Computed values

At the PBEsol level, LiNiP2O7 in C2 shows a unit cell volume of 218.8 Å³, a number of atoms in the cell of 22 and a volume per atom of 9.946 Å³. According to revPBE0, chalcopyrite ZnGeSb2 in I-42d has a unit cell volume (Z = 4) of 464.1 Å³ and a volume per atom of 29.00 Å³. At the PBEsol level, HgZn3Se3Te in R3m shows a unit cell volume (hexagonal axes) of 605.4 Å³ and a number of formula units Z of 3. According to optB88-vdW, trigonal HgSiNP in P3m1 has a unit cell volume of 71.25 Å³ and a number of formula units Z of 1. According to PET-MAD-S 1.6 (machine-learned potential), trigonal GaAlSb2 in P3m1 has a unit cell volume of 116.9 Å³ and a number of formula units Z of 1. At the r2SCAN level, tetragonal niobium monoarsenide in I4_1md shows a unit cell volume (8 atoms) of 140.7 Å³. According to r2SCAN, monoclinic Ti5VC5 in C2/m has a unit cell volume (22 atoms) of 236.3 Å³ and a volume per atom of 10.74 Å³. According to PET-OMat-S (machine-learned potential), tetragonal Cs2ZnSnTe4 in I-42m has a unit cell volume of 649.0 Å³, a number of formula units Z of 2 and a volume per atom of 40.56 Å³. At the PBEsol level, hexagonal CsZnP in P-6m2 shows a unit cell volume of 81.39 Å³ and a number of atoms in the cell of 3. According to MACE-MPA-0 (machine-learned potential), orthorhombic ZrPtGe2 in Pmn2_1 has a unit cell volume of 147.6 Å³, a number of atoms in the cell of 8 and a volume per atom of 18.45 Å³. According to r2SCANh, tetragonal Pb8Zr4Ti3SiO24 in I4mm has a unit cell volume of 1044 Å³ and a number of formula units Z of 2. According to r2SCAN, cubic Pb2HfNbO6 in Fm-3m has a unit cell volume (40 atoms) of 547.1 Å³. At the LDA level, rhombohedral KH3F4 in R-3c (remark: doubtful: it relaxed to a cell whose proportions differ from the given one's by over 8%) shows a unit cell volume (hexagonal axes, Z = 6) of 486.4 Å³ and a volume per atom of 10.13 Å³. According to r2SCAN-L, cubic Mg4AgPt3Sb4 in P-43m has a unit cell volume of 257.7 Å³ and a number of formula units Z of 1. At the TPSS level, monoclinic In5GaSb3As3 in Cm shows a unit cell volume of 753.1 Å³ and a number of atoms in the cell of 24. According to r2SCAN, monoclinic Sc2SeS2 in Pm has a unit cell volume (10 atoms) of 229.9 Å³.